Simulation summary

crystal	symmetry	method	remark	result
Ba₃FeN₃	P6₃/m	r2SCAN+rVV10	-	cell volume 307.7 Å³; number of formula units Z 2
rock-salt InSb	-	LDA	-	unit cell volume 216.0 Å³; number of formula units Z 4; volume per atom 27.00 Å³
Te₂S	P2₁	r2SCAN+rVV10	-	unit-cell volume 367.2 Å³; number of atoms in the cell 12; volume per atom 30.60 Å³
Ga₃AsS₃	R3m	r2SCAN+rVV10	-	unit cell volume (hexagonal axes, 21 atoms) 447.3 Å³
BaAl₂SiTe₆	P1	r2SCAN+rVV10	-	unit cell volume 334.8 Å³; number of atoms in the cell 10
ordered Ge₀.₅Si₀.₅O₂	Pmn2₁	MACE-MPA-0 (machine-learned potential)	-	cell volume V 106.6 Å³; number of atoms in the cell 12; volume per atom 8.885 Å³
Nb₁₂SnGeSb₂	Fm-3	r2SCAN	-	conventional cell volume 1161 Å³; number of formula units Z 4
Y₄SbS₃	Cmmm	HISS	-	unit cell volume (16 atoms) 368.2 Å³
BaNbO₂N	P4mm	r2SCANh	-	unit cell volume 72.95 Å³; number of formula units Z 1
orthorhombic WP₂	-	PBE	-	cell volume 178.9 Å³; number of atoms in the cell 12
Ti₅Ru₃	P4/mmm	r2SCAN	-	conventional cell volume (Z = 1) 119.6 Å³
Ag₆ZnTl	P4/mmm	PBE	-	cell volume 148.1 Å³; number of atoms in the cell 8
Ge5HfN8	Pm	vdW-DF-C09	-	cell volume V (Z = 1) 186.6 Å³
Mg₈S₃O₂SeTe₂	Pmm2	r2SCAN	-	conventional cell volume (Z = 1) 351.8 Å³
chalcopyrite CdSnSb₂	-	PET-OMAD-S (machine-learned potential)	-	conventional cell volume (Z = 4) 547.8 Å³; volume per atom 34.24 Å³
Mg₂Hf₂Zr	I4/mmm	r2SCAN	-	unit cell volume 222.8 Å³; number of formula units Z 2
La₂Y₂Rh₃	C2/m	r2SCAN	-	conventional cell volume (Z = 2) 345.8 Å³; volume per atom 24.70 Å³
CSi₇	R3	LDA	-	unit cell volume (hexagonal axes) 366.4 Å³; number of formula units Z 3
CaTiC	P4/nmm	r2SCAN	-	unit cell volume 104.1 Å³; number of atoms in the cell 6
V4Mo3W	Fmmm	HSE06	-	cell volume V 456.5 Å³; number of formula units Z 4
MnAg2AuS4	I-42m	MACE-MPA-0 (machine-learned potential)	doubtful: it relaxed to a cell whose proportions differ from the given one's by over 8%	unit-cell volume (Z = 2) 355.6 Å³; volume per atom 22.22 Å³
ZrSnO4	P21/c	r2SCAN	-	unit cell volume 150.5 Å³; number of atoms in the cell 12; volume per atom 12.54 Å³
SrPd4In2	I4/mcm	r2SCAN	-	cell volume 567.0 Å³; number of atoms in the cell 28
ScB₃O₆	Ibam	r2SCAN	-	volume of the conventional unit cell 355.6 Å³; number of atoms in the cell 40
Cu₂MnGa	Fm-3m	r2SCAN	-	unit-cell volume 207.4 Å³; number of formula units Z 4; volume per atom 12.97 Å³
rock-salt AgBr	Fm-3m	r2SCAN+rVV10	-	cell volume V 189.1 Å³; number of formula units Z 4
antiperovskite Ba₃SnO	-	HSE06	-	conventional cell volume 163.1 Å³; number of formula units Z 1
SiC	Imm2	r2SCAN	-	unit cell volume (Z = 8) 189.6 Å³
TiFeAl₂	F-43m	vdW-DF2	-	cell volume V (16 atoms) 224.7 Å³
Zr₃Ga	Pm-3n	LDA	-	conventional cell volume 155.9 Å³; number of atoms in the cell 8; volume per atom 19.48 Å³
ordered GeS₀.₂₅Se₀.₇₅	Pm	rev-vdW-DF2	-	volume of the conventional unit cell 182.6 Å³; number of atoms in the cell 8
TaNbZn₆	Pmm2	HSE06	-	unit cell volume 127.6 Å³; number of formula units Z 1